* Cu₇Te₄ (P3̄m1): r2SCAN meta-GGA density of states at the Fermi level with spin-orbit coupling 0.25 per eV per atom
* NbCr₄Sn (F4̄3m): r2SCAN meta-GGA density of states at the Fermi level with spin-orbit coupling 0.55 per eV per atom
* TiTaC (C2/m): r2SCAN meta-GGA density of states at the Fermi level with spin-orbit coupling 0.52 per eV per atom, cohesive energy Ec including the spin-orbit interaction 7.28 eV atom⁻¹
* ThRu (Cmcm): r2SCAN meta-GGA density of states at the Fermi level with spin-orbit coupling 0.61 per eV per atom
* Rh2Pt4Sb (C2/m): r2SCAN meta-GGA density of states at the Fermi level with spin-orbit coupling 0.99 per eV per atom
* Sc2Au4Al3 (Cmce): r2SCAN meta-GGA density of states at the Fermi level with spin-orbit coupling 0.36 per eV per atom
* Hf₃Mn₈Ga (P3m1): r2SCAN meta-GGA density of states at the Fermi level with spin-orbit coupling 0.62 per eV per atom
* Ba8MgAu2 (C2/m): r2SCAN meta-GGA density of states at the Fermi level with spin-orbit coupling 1.04 per eV per atom
* Pd₉ZnSb₂ (P4/mmm): r2SCAN meta-GGA density of states at the Fermi level with spin-orbit coupling 0.30 per eV per atom
* PdAu₂Zn₂ (R3̄m): r2SCAN meta-GGA density of states at the Fermi level with spin-orbit coupling 0.21 per eV per atom
* Cu₂HgSnSe₂S₂ (C2): r2SCAN meta-GGA density of states at the Fermi level with spin-orbit coupling 0.005 per eV per atom
* Cr₄SnGeN₂ (P6̄m2): r2SCAN meta-GGA density of states at the Fermi level with spin-orbit coupling 0.14 per eV per atom
* SrNiIr₂Ga₄ (R3̄m): r2SCAN meta-GGA density of states at the Fermi level with spin-orbit coupling 0.43 per eV per atom
* BiOs2O6 (C2/c): r2SCAN meta-GGA density of states at the Fermi level with spin-orbit coupling 0.43 per eV per atom
* BaBi2 (C2/m): r2SCAN+rVV10 density of states at the Fermi level with spin-orbit coupling 0.41 per eV per atom
* Ta₄VSi₃ (I4/mcm): r2SCAN meta-GGA density of states at the Fermi level with spin-orbit coupling 0.40 per eV per atom, cohesive energy Ec including the spin-orbit interaction 6.73 eV atom⁻¹
* AgBiMgTe₃ (P2₁/m): r2SCAN+rVV10 density of states at the Fermi level with spin-orbit coupling 0.06 per eV per atom
* Ba6PtCuAu2 (R3): r2SCAN meta-GGA density of states at the Fermi level with spin-orbit coupling 0.65 per eV per atom
* La₂Ir₄GaAs₃ (P4̄m2): r2SCAN meta-GGA density of states at the Fermi level with spin-orbit coupling 0.56 per eV per atom
* NiPd2Te6 (P-31m): r2SCAN+rVV10 density of states at the Fermi level with spin-orbit coupling 0.45 per eV per atom
* LaSnBi₂ (P4/mmm): r2SCAN+rVV10 density of states at the Fermi level with spin-orbit coupling 0.58 per eV per atom
* Ca₃YPu₂N₆ (C2/m): r2SCAN meta-GGA density of states at the Fermi level with spin-orbit coupling 0.39 per eV per atom
* MgHfIrCu (F4̄3m): r2SCAN meta-GGA density of states at the Fermi level with spin-orbit coupling 0.54 per eV per atom, cohesive energy Ec including the spin-orbit interaction 5.02 eV atom⁻¹
* In₅Ga₄Sn₂ (C2/m): r2SCAN meta-GGA density of states at the Fermi level with spin-orbit coupling 0.40 per eV per atom